Simulation summary

Task: estimate the r²SCAN+rVV10 result for Pbam Pb3O4(100) on Fm-3m CaF2(111).
Answer: work of interfacial separation 0.457 J/m2, minimum atom–atom distance between film and substrate 2.42 Å and interfacial dipole shift 0.448 eV

Q: What does r²SCAN+rVV10 give for Nb(110) on Ti-ended Ti2AlC(0001) (211 MAX structure)?
A: The work of separation (WoS) is 4.54 J/m2, the work of adhesion W_ad (at most 2γ_metal) is 4.54 J/m2, the Young's contact angle is 34 ° and the equilibrium interface separation d_eq is 2.50 Å.

Task: estimate the r²SCAN+rVV10 result for a cubic GaP(110)/orthorhombic SnS(100) junction.
Answer: work of interfacial separation 0.45 J/m2, minimum atom–atom distance between film and substrate 2.31 Å and interfacial dipole shift 1.19 eV

Q: What does r²SCAN+rVV10 give for a tetragonal ScPO4(110)/triclinic CaGe2O5(10-1) junction?
A: The work of interfacial separation is 1.48 J/m2, the minimum atom–atom distance between film and substrate is 2.05 Å and the interfacial dipole shift is 2.00 eV.

Task: estimate the r²SCAN+rVV10 result for a hexagonal LaCu2(0001)/cubic Sc3InN(100) junction.
Answer: work of interfacial separation 2.72 J/m2, minimum atom–atom distance between film and substrate 2.05 Å and ΔΦ (film relative to the substrate) 0.974 eV

Task: estimate the r²SCAN+rVV10 result for P42/mnm CrO2(100) on Im-3m Cr(100).
Answer: work of interfacial separation 3.60 J/m2, minimum atom–atom distance between film and substrate 1.80 Å and ΔΦ (film relative to the substrate) 2.62 eV

Task: estimate the r²SCAN+rVV10 result for an orthorhombic PtGe(001)/trigonal MgCl2(0001) junction (remark: this method failed a lab check: work of separation).
Answer: work of interfacial separation 0.291 J/m2

Task: estimate the r²SCAN+rVV10 result for a hexagonal La(0001)/monoclinic Nb2Se3(10-1) junction.
Answer: work of interfacial separation 2.03 J/m2, minimum atom–atom distance between film and substrate 2.84 Å and ΔΦ (film relative to the substrate) -1.44 eV